DFT results

AgPd(CO3)2 in P-1, No. 2
functional: hybrid DFT (HSE06)
largest absolute integrated magnetization in any Pd atomic sphere: 0.61 Bohr magnetons

Cs3PdF6 in P4/mnc, No. 128
functional: hybrid DFT (HSE06)
largest absolute integrated magnetization in any Pd atomic sphere: 0.61 Bohr magnetons
largest absolute integrated magnetization in any F atomic sphere: 0.12 Bohr magnetons

AmV2O5 in Pmmn, No. 59
functional: hybrid DFT (HSE06)
largest absolute integrated magnetization in any Am atomic sphere: 5.61 Bohr magnetons
largest absolute integrated magnetization in any V atomic sphere: 1.03 Bohr magnetons

Mg(VO)2(PO4)2 in P2_1/c, No. 14
functional: hybrid DFT (HSE06)
largest absolute integrated magnetization in any V atomic sphere: 0.72 Bohr magnetons

CePa4O10 in I4/mmm, No. 139
functional: hybrid DFT (HSE06)
largest absolute integrated magnetization in any Ce atomic sphere: 0.94 Bohr magnetons
largest absolute integrated magnetization in any Pa atomic sphere: 0.72 Bohr magnetons

Sr6Ca2CoFe7O24 in Cmm2
functional: hybrid DFT (HSE06)
largest absolute integrated magnetization in any Fe atomic sphere: 3.52 Bohr magnetons
largest absolute integrated magnetization in any Co atomic sphere: 2.73 Bohr magnetons
largest absolute integrated magnetization in any O atomic sphere: 0.19 Bohr magnetons

AcCrUO6 in P-31c, No. 163
functional: hybrid DFT (HSE06)
largest absolute integrated magnetization in any Cr atomic sphere: 2.44 Bohr magnetons

BaCa2RhO5 in Immm
functional: hybrid DFT (HSE06)
largest absolute integrated magnetization in any Rh atomic sphere: 0.51 Bohr magnetons
largest absolute integrated magnetization in any O atomic sphere: 0.26 Bohr magnetons